Simulation summary

| crystal | space group | theory | remark | result |
|---|---|---|---|---|
| VMn3Rh4 | Im-3m | DFT (r2SCAN) | - | unit-cell volume (Z = 2) 222.1 Å³; volume per atom 13.88 Å³ |
| W3Mo3Al2 | Pmm2 | DFT (r2SCAN) | - | unit-cell volume 121.9 Å³; number of formula units Z 1 |
| CoNiCu6 | R3m | DFT (r2SCAN) | - | volume of the unit cell (hexagonal axes) 269.9 Å³; number of formula units Z 3 |
| Hf2NbTe2 | I4/mmm | HSE06+D3(BJ) | - | unit cell volume (Z = 2) 219.3 Å³; volume per atom 21.93 Å³ |
| hexagonal P4O10 | - | MS2 | it relaxed far from the starting structure | unit cell volume (hexagonal axes) 1482 Å³; number of formula units Z 6; volume per atom 17.64 Å³ |
| TaPbS2 | P6_3/mmc | DFT-PBE | - | unit cell volume (8 atoms) 178.5 Å³ |
| NbSi | Cmmm | DFT (LDA) | - | cell volume V (Z = 2) 60.86 Å³ |
| Sr2GeO4 | Ama2 | DFT (r2SCAN) | - | cell volume V 434.3 Å³; number of formula units Z 4 |